DFT results

crystal; symmetry; system; functional; remark; result
monoclinic FeGa₂(PO₄)₃; C2; (10-1) face, top layer O, then O and GaPO₂, from the bulk band edges; HSE06; -; conduction band minimum below the vacuum level 4.49 eV
InₓGa₁₋ₓAs (x = 0.0625)/AlₓGa₁₋ₓAs (x = 0.6875) interface, (001) orientation, at the in-plane lattice constant of In₀.₀₆₂₅Ga₀.₉₃₇₅As; -; -; HSE06 + spin-orbit coupling; -; "conduction band offset of the second layer with respect to the first layer 0.375 eV; valence band offset of the first layer with respect to the second layer 0.397 eV; calculated bandgap of the first layer 1.169 eV; calculated bandgap of the second layer 1.942 eV"
rhombohedral PdAuCu₂; R3m; -; PBEsol; without LO-TO splitting; highest Γ-point phonon frequency 254 cm⁻¹
tetragonal Cs₂AgAuH₆; I4/mmm; -; r2SCAN; -; "E above hull 6 meV/atom; cohesive energy (E_coh) 2.35 eV per atom; mass per unit volume 5.09 g/cm^3; ΔEf with SOC -0.191 eV per atom"
triclinic LaBO₃ (lanthanum orthoborate); P-1; -; r2SCAN; -; "Pugh ratio (K/G) 2.51; longitudinal sound velocity vL 5.46 km/s; vt 2.78 km/s; average sound velocity 3.12 km/s; Debye temperature θD 394 K; minimum lattice thermal conductivity 1.1 W/m·K"
MgPdSn; Pnma; -; r2SCAN; -; "C_abs/V of a small sphere in water (400–700 nm) 22 μm²/μm³; C_abs/V of a small sphere in water (700–1350 nm) 3.9 μm²/μm³"
hexagonal Sc₃RuIn₃Ge₂; P-62m; -; r2SCAN; -; "principal component of the electric field gradient at the germanium site -5.55 ×10²¹ V/m²; Ge-site field-gradient asymmetry parameter 0.00; Ge NQCC (absolute value) 26.3 MHz; highest pure quadrupole resonance frequency of germanium 4.38 MHz"
tetragonal V₇Ru₅Pd₄; P4mm; -; r2SCAN; -; E_f -0.23 eV per atom
tetragonal SrZn₄Ge₃; P4/mmm; -; r2SCAN; metallic, and in good metals electrons carry most of the heat; "Pugh ratio (K/G) 2.12; longitudinal sound velocity vL 4.24 km/s; vt 2.28 km/s; average sound velocity 2.55 km/s; Debye temperature θD 283 K; minimum lattice thermal conductivity 0.68 W/m·K"
tetragonal ordered La₃In₀.₈Al₀.₂; P4/mmm; -; r2SCAN; -; "shear modulus of elasticity 21.8 GPa; Young's modulus (Y) 54.6 GPa; Poisson's ratio ν 0.25; mass per unit volume 6.59 g/cm^3; bulk modulus of elasticity 36.8 GPa; Ranganathan–Ostoja-Starzewski anisotropy index 0.17"
tetragonal MnCmO₄; I4₁/amd; -; r²SCAN+U; -; "E above hull 83 meV/atom; mass per unit volume 7.29 g/cm^3; total moment μ_tot 0.00 μB per formula unit; ΔEf with SOC -2.404 eV per atom"
monoclinic Li₄CuTeO₆; C2; -; r²SCAN+U; -; "principal component of the electric field gradient at the copper site -19.6 ×10²¹ V/m²; Cu-site field-gradient asymmetry parameter 0.08; Cu NQCC (absolute value) 104 MHz; highest pure quadrupole resonance frequency of copper 52.1 MHz; principal component of the electric field gradient at the tellurium site 2.27 ×10²¹ V/m²; Te-site field-gradient asymmetry parameter 0.12"